Calculated properties

Task: estimate the LAK result for Y4P3Se (I4/mmm).
Answer: cell volume V (Z = 2) 379.2 Å³

Task: estimate the PBEsol result for WMoN2 (P-3m1).
Answer: cell volume V 39.56 Å³, number of atoms in the cell 4 and volume per atom 9.889 Å³

Task: estimate the r2SCAN+rVV10 result for C10H9Cl2HgN3 (P-1, no. 2).
Answer: cell volume V (50 atoms) 559.5 Å³ and volume per atom 11.19 Å³

Task: estimate the PET-OMat-S (machine-learned potential) result for PtFe8Ni (Cmmm, no. 65).
Answer: cell volume V 240.6 Å³, number of formula units Z 2 and volume per atom 12.03 Å³

Task: estimate the r2SCAN+D3(BJ) result for Bi4Se3Te3 (R-3m, no. 166).
Answer: cell volume V (hexagonal axes) 955.4 Å³, number of formula units Z 3 and volume per atom 31.85 Å³

Task: estimate the PBEsol result for Sc3Y2N5 (R3m, no. 160).
Answer: cell volume V (hexagonal axes) 468.3 Å³ and number of atoms in the cell 30

Q: What does PBEsol give for NiMnHf2 (P4/mmm, no. 123)?
A: The cell volume V is 60.88 Å³, the number of atoms in the cell is 4 and the volume per atom is 15.22 Å³.

Task: estimate the PBE result for colquiriite-type VCaLiF6.
Answer: cell volume V 232.2 Å³, number of formula units Z 2 and volume per atom 12.90 Å³

Q: What does r²SCAN give for Fe20V3Ta5Lu2 (I-4m2, no. 119)?
A: The cell volume V (60 atoms) is 820.8 Å³ and the volume per atom is 13.68 Å³.

Q: What does rev-vdW-DF2 give for ReWSe2Te2 (P3m1, no. 156)?
A: The cell volume V (6 atoms) is 136.3 Å³.

Task: estimate the OFR2 result for CuS (F-43m, no. 216).
Answer: cell volume V (Z = 4) 136.1 Å³

Q: What does r2SCAN+rVV10 give for InK2Cl4F (P4/mmm, no. 123)?
A: The cell volume V (Z = 1) is 214.9 Å³.